Calculated properties

LaSb5O12 (R-3m); DFT (r2SCAN); electron DOS mass mde: 4.2 mₑ; NC (300 K): 2.2e+20 cm⁻³; energy separation to the next conduction band: 0.91 eV; hole eff. mass: 2.2 mₑ; valence-band density-of-states effective mass: 8.3 mₑ; effective density of states for holes at room temperature: 6e+20 cm⁻³
HgZn2CdSeTe3 (Cm), under biaxial strain of +1% in the (001) plane; hybrid DFT (HSE06) (remark: without LO-TO splitting); highest optical phonon frequency at Γ: 177 cm^-1
CrLaTeO6 (P-31c); r2SCAN+U; Weiss temperature θW: -27 K
Sr4Al6O12(SO4) (strontium sulfoaluminate) (I-43m); DFT (r2SCAN) (remark: has imaginary modes; without LO-TO splitting); highest optical phonon frequency at Γ: 1125 cm^-1
B2 NiMn (Pm-3m); DFT (r2SCAN); max. atomic moment: 3.78 μ_B; magnetization: 2.25 T; magnitude of the spin polarization at the Fermi level: 39 %; energy by which FM order is favored over the best competing order: 141 meV per magnetic atom
B2 RuV (Pm-3m), Al dopant on a vanadium site (Al(V)), substitution level 1/16; hybrid DFT (HSE06) (remark: doubtful); average DOS within approximately ±0.4 eV of the Fermi level: 0.905 states/eV per atom
pentlandite-type RuCo8S8; DFT (r2SCAN); vibrational free energy F_vib at T = 50 K: 52 meV per atom; vibrational free energy F_vib at T = 100 K: 50 meV per atom; vibrational free energy F_vib at T = 200 K: 41 meV per atom; vibrational free energy F_vib at T = 298 K: 23 meV per atom; vibrational free energy F_vib at T = 600 K: -73 meV per atom; vibrational free energy F_vib at T = 1000 K: -257 meV per atom
MnLa3N5 (I4/mcm), double counting: fixed, bands: pbesol, kelvin: 600; PBEsol+DMFT at 600 K with a fixed double counting; minimum of the magnetic-ion character at the VBM and at the CBM (DMFT, 0 if gapless or if the gap is set by a wide band): 0.00 %
Sn2Ga2MgBa (P-3m1); DFT (r2SCAN); lightness in the CIE L*a*b* color space: 85; a* coordinate in CIELAB color space: -3; colour coordinate b*: 0.00; chroma (C*ab): 3
Dy3CoAlS7 (P63); DFT (r2SCAN); volume per atom: 20.3 Å^3/atom
ferroelectric lithium tantalate (R3c), strained +1.12% in shear between [0001] and [11-20]; hybrid DFT (HSE06); conduction-band effective mass: 0.92 mₑ
Gd3Si5/N-terminated diamond(111); DFT (r2SCAN); interface energy E_int: 2.91 J/m²
GaZnIrCa (Amm2); DFT (r2SCAN); size of the Ga NMR quadrupolar coupling CQ: 28.0 MHz; Ga NQR frequency ν_NQR (highest line): 14.7 MHz
AgTe (C2/m); r2SCAN+rVV10; plasma frequency ωp: 5.32 eV; root mean square (RMS) electron velocity on the Fermi surface: 8.15 ×10⁵ m/s; product of electrical resistivity ρ and carrier mean free path λ: 17.1 ×10⁻¹⁶ Ω m²; lowest free-carrier plasma energy: 1.86 eV; maximum plasma frequency: 8.37 eV; resistivity–mean free path product along the best axis: 8.51 ×10⁻¹⁶ Ω m²
YAlO3 (Imma); HSE06+BSE; BSE refractive index at 589 nm: 2.084 [observed: YAlO3 (perovskite): refractive index 1.94 (emission peak 347 nm)]
Y4Ni3Al (Pmm2); DFT (r2SCAN); hyperbolic spectral bandwidth Δ(ħω): 0.00 eV; average interband contribution to Im(ε) in the 800–2500 nm range: 42
In2MgSc3 (C2/m); DFT (r2SCAN); Sc 3d contribution to N(EF) in states per eV per Sc atom: 1.11; In 5s contribution to N(EF) in states per eV per In atom: 0.009; In 5p contribution to N(EF) in states per eV per In atom: 0.17
Li4GeO4 (lithium orthogermanate) (Cmcm), Fe dopant on a Li site (FeLi), on the 8g position, fractional coordinates 0.15, 0.27, 0.25; r2SCAN with HSE06 band edges; zero-phonon line (ZPL) for electron capture at q = +2: 4.28 eV; reorganisation energy λ for electron capture by a centre of charge +2: 1.08 eV; mean energy of the phonons coupled to electron capture by a center of charge +2: 78 meV; lower limit of the Huang-Rhys parameter for electron capture at q = +2: 13.8; classical energy barrier to non-radiative electron capture by the defect in charge state +2: 2.38 eV; free-to-bound emission peak (radiative electron capture, initial q = +2): 3.20 eV
Ga3InZn2Mg12 (P-6); MS2 (remark: doubtful: it includes the strain energy of another functional's geometry); formation energy referenced to the P-62m phases of Mg6ZnGa2 and Mg6ZnIn2: 1.646 meV per atom
C18H30O24Zn3 (C2); r2SCAN+rVV10; elastic constant C44: 14.8 GPa; elastic constant C55: 15.5 GPa; elastic constant C66: 30.9 GPa; elastic constant C15: 12.4 GPa; elastic constant C25: 12.5 GPa; elastic constant C35: 6.3 GPa
NdOBr (neodymium oxybromide) (P4/nmm); DFT (PBEsol); maximum local spin moment: 2.897 μ_B
Al5Co6Si (Cmmm); DFT (r2SCAN); density of states at the Fermi level: 0.23 per eV per atom
Tb2TeS2 (Immm); r2SCAN+rVV10; average QTAIM charge of Tb: 1.91 e; average QTAIM charge of Te: -1.21 e; average QTAIM charge of S: -1.31 e
C10H14Cl2N10O (P2/c); r2SCAN+rVV10; ΔHf: -0.27 eV per atom